{"compound": "In(SeH)Se", "space_group": "Pc", "method": "r2SCAN+rVV10", "valence-band density-of-states effective mass [mₑ]": 1.3, "valence band effective density of states N_v at 300 K [cm⁻³]": 3.6e+19, "ΔE(VB1–VB2) [eV]": 0.33}
{"compound": "Au4Cs8HCl3", "space_group": "R-3m, no. 166", "method": "r2SCAN+rVV10", "energy above the ground-state hull [meV per atom]": 79, "cohesive energy [eV per atom]": 2.73, "density ρ [g/cm3]": 4.79, "energy of formation including the spin-orbit interaction [eV per atom]": -0.965}
{"compound": "VW2Mo5", "space_group": "I4/mmm", "method": "DFT (r2SCAN)", "electric field gradient (EFG) V_zz at vanadium nuclei [×10²¹ V/m²]": 0.12, "V quadrupolar asymmetry parameter η_Q": 0.00, "magnitude of the V quadrupole coupling constant [MHz]": 0.148, "highest V NQR frequency [MHz]": 0.032, "electric field gradient (EFG) V_zz at tungsten nuclei [×10²¹ V/m²]": 1.30, "W quadrupolar asymmetry parameter η_Q": 0.24}
{"compound": "a-As31Se69", "method": "hybrid DFT (HSE06)", "remark": "a learned potential made the glass", "calculated energy gap excluding band tails [eV]": 2.203}
{"compound": "RuTiO4", "space_group": "Cmmm, no. 65", "method": "hybrid DFT (HSE06)", "calculated E_g [eV]": 1.43}
{"compound": "Ga2TeS2", "space_group": "I41md, no. 109", "method": "r2SCAN+rVV10", "conduction-band density-of-states effective mass [mₑ]": 1.1, "N_C (300 K) [cm⁻³]": 2.8e+19, "ΔE to next CB [eV]": 0.81, "effective mass of holes [mₑ]": 2.3, "valence-band density-of-states effective mass [mₑ]": 7.4, "valence band effective density of states N_v at 300 K [cm⁻³]": 5e+20}
{"compound": "Ti3Sc3P2As3Sb", "space_group": "Cm, no. 8", "system": "at the lattice parameters of Y3Sc3P2As3Sb", "method": "hybrid DFT (HSE06)", "calculated E_g [eV]": 0.00}
{"compound": "VHf6As2", "space_group": "P-62m, no. 189", "method": "DFT (r2SCAN)", "modulus of rigidity [GPa]": 55.5, "elastic modulus [GPa]": 146, "Poisson ratio (ν)": 0.32, "density ρ [g/cm3]": 12.2, "bulk modulus [GPa]": 132, "universal anisotropy index A^U": 1.1}
{"compound": "N6S5", "space_group": "C2/c, no. 15", "system": "H_i", "method": "the study of a defect (r2SCAN+rVV10, against HSE06's band edges)", "defect formation energy E_f (E_F at midgap, most favorable chemical potentials) [eV]": 0.31}
{"compound": "CuNiBaAs2", "space_group": "I-4m2, no. 119", "method": "DFT (r2SCAN)", "single-crystal elastic constant C11 [GPa]": 134, "single-crystal elastic constant C12 [GPa]": 19.9, "single-crystal elastic constant C13 [GPa]": 52.3, "single-crystal elastic constant C33 [GPa]": 75.3, "single-crystal elastic constant C44 [GPa]": 38.3, "single-crystal elastic constant C66 [GPa]": 24.2}
{"compound": "IrTa7", "space_group": "Im-3m, no. 229", "method": "hybrid DFT (HSE06)", "lowest ω_opt(Γ) (< 0 if imaginary) [1/cm]": 73.50}
{"compound": "TaZr3C4", "space_group": "Cmmm, no. 65", "method": "DFT (r2SCAN)", "remark": "without LO-TO splitting", "maximum zone-center phonon frequency (no LO-TO splitting) [1/cm]": 708}
{"compound": "Ni4La3Si4", "space_group": "Immm, no. 71", "method": "DFT (r2SCAN)", "ρ(300 K) [μΩ·cm]": 70.0}
{"compound": "Ba8As5H", "space_group": "I-4, no. 82", "method": "r2SCAN+rVV10", "basal-plane hole effective mass [mₑ]": 1.3, "effective hole mass along the crystallographic c axis [mₑ]": 1.6}
{"compound": "ordered Mg0.75Zn0.25O", "space_group": "Cm, no. 8", "system": "Al_Mg, Wyckoff site 2a, x = 0.25, y = 0, z = 0.92", "method": "hybrid DFT (HSE06)", "remark": "further charges may be stable", "ε(0/+1) − E_v [eV]": 4.21, "E_c − ε(0/+1) [eV]": 0.11}
{"compound": "LuZnSn2", "space_group": "P4/nmm", "method": "PET-OMAD-S (machine-learned potential)", "V/N [Å³ per atom]": 21.8}
{"compound": "Ti3Cd3O", "space_group": "Fd-3m", "method": "r2SCAN+rVV10", "density ρ [g/cm3]": 7.38, "energy relative to competing phases [meV per atom]": 177, "cohesive energy [eV per atom]": 3.80, "total density of states (TDOS) at E_F [per eV per atom]": 0.72}
{"compound": "Mg2CeH7", "space_group": "P41212, no. 92", "method": "DFT (r2SCAN)", "conduction-band density-of-states effective mass [mₑ]": 15, "N_C (300 K) [cm⁻³]": 1.4e+21, "gap to the next-higher conduction band in the same spin channel [eV]": 0.00, "separation between the spin-up and spin-down conduction band minima [eV]": 0.33, "effective mass of holes [mₑ]": 21, "valence-band density-of-states effective mass [mₑ]": 8.1}
{"compound": "Ba4MnRuO8", "space_group": "Cmmm", "method": "r2SCAN+U", "single-crystal elastic constant C44 [GPa]": 40.5, "single-crystal elastic constant C55 [GPa]": 7.7, "single-crystal elastic constant C66 [GPa]": 40.4}
{"compound": "PtCoTi", "space_group": "Cmcm, no. 63", "method": "the RPA on formation and cohesion (on r2SCAN's orbitals)", "remark": "from hcp Ti and ferromagnetic hcp Co", "formation energy E_f at the RPA level [eV per atom]": -0.61}
{"compound": "Ru4CrTa3", "space_group": "Im-3m, no. 229", "method": "DFT (r2SCAN)", "lowest ω_opt(Γ) (< 0 if imaginary) [1/cm]": 82.71}
{"compound": "amorphous TiO2", "system": "interstitial Au, mean over sites", "method": "hybrid DFT (HSE06)", "remark": "this method missed its lab check; a learned potential made the glass", "ε_vert(+1→+2) − E_VBM [eV]": 0.47, "E_C − E_t, vertical transition +1 → +2 [eV]": 3.77}
{"compound": "ZnPt2Co", "space_group": "I4/mmm, no. 139", "method": "DFT (r2SCAN)", "calculated E_g [eV]": 0.00}
{"compound": "WLu2O6", "space_group": "P212121, no. 19", "system": "H_i", "method": "hybrid DFT (HSE06)", "ε(0/+1) − E_v [eV]": 3.89, "E_c − ε(0/+1) [eV]": 1.08, "ε(−1/0) − E_v [eV]": 4.76, "E_c − ε(−1/0) [eV]": 0.20}